Simulation summary

Formula & Space group & Method & Result \\
\hline
ordered Ta0.125Nb0.875 & I4/mmm & r2SCAN & unit cell volume 288.3 Å³; number of atoms in the cell 16; volume per atom 18.02 Å³ \\
ordered YTa0.5Nb0.5Sn & P-4m2 & HSE03 & unit cell volume 142.7 Å³; number of atoms in the cell 6; volume per atom 23.79 Å³ \\
TaW7 & Cmmm & MACE-MPA-0 (machine-learned potential) & cell volume V (Z = 2) 260.7 Å³ \\
Ti3Pt2NiGe3 & I-4m2 & PBE & unit cell volume (18 atoms) 306.0 Å³; volume per atom 17.00 Å³ \\
CdO (cadmium monoxide) & F-43m & SevenNet-l3i5 (machine-learned potential) & volume of the conventional unit cell (Z = 4) 137.1 Å³ \\
SiGe & R-3m & WC & unit cell volume (hexagonal axes) 260.6 Å³; number of formula units Z 6 \\
Nd2MoO6 & I4_1/acd & r2SCAN+rVV10 & conventional cell volume 1014 Å³; number of formula units Z 8 \\
TiAl3 & P-1 & PET-OMat-S (machine-learned potential) & volume of the unit cell 63.37 Å³; number of atoms in the cell 4 \\
VMoBC & Cmcm & PBE & unit cell volume 158.2 Å³; number of formula units Z 4; volume per atom 9.890 Å³ \\
Sr2ZrSnO6 & P4/mbm & SevenNet-0 (machine-learned potential) & cell volume (Z = 2) 281.6 Å³ \\
PtFe & C2/m & EAM (force field) & cell volume V 101.7 Å³; number of formula units Z 4; volume per atom 12.71 Å³ \\
Na5Ni2O7 & C2/m & r2SCAN+U & unit cell volume 393.4 Å³; number of formula units Z 2; volume per atom 14.05 Å³ \\
MgZnO2 & P3m1 & PBE+U & unit cell volume 49.05 Å³; number of formula units Z 1 \\
CsRbO & P2_1/m & r2SCAN+rVV10 & cell volume V 166.1 Å³; number of formula units Z 2 \\
Cu2CdGeTeS3 & Cm & r2SCAN & unit-cell volume 348.3 Å³; number of atoms in the cell 16; volume per atom 21.77 Å³ \\
Lu2ZrSb2 & P4/nmm & PBEsol & conventional cell volume (20 atoms) 501.6 Å³ \\
BeTh3O7 & C222_1 & r2SCAN & unit cell volume (44 atoms) 584.8 Å³; volume per atom 13.29 Å³ \\
Fe2Ni3 & Immm & PBE & conventional cell volume 112.3 Å³; number of formula units Z 2 \\
tetragonal hafnium(IV) oxide & - & PBE+U & cell volume V 67.34 Å³; number of formula units Z 2; volume per atom 11.22 Å³ \\
BaSr2Ge3O9 & P-1 & r2SCAN & volume of the unit cell 465.9 Å³; number of formula units Z 2; volume per atom 15.53 Å³ \\
cubic gallium mononitride & - & PBEsol & unit cell volume (Z = 4) 90.92 Å³ \\
Ta2Cu3IrAl2 & P4mm & PBEsol & conventional cell volume 110.9 Å³; number of formula units Z 1 \\
ilmenite SnTiO3 & - & PET-OMat-S (machine-learned potential) & unit cell volume (hexagonal axes, 30 atoms) 474.2 Å³ \\
Y3AlO6 & Cmc2_1 & SevenNet-0 (machine-learned potential) & volume of the conventional unit cell (Z = 4) 536.5 Å³ \\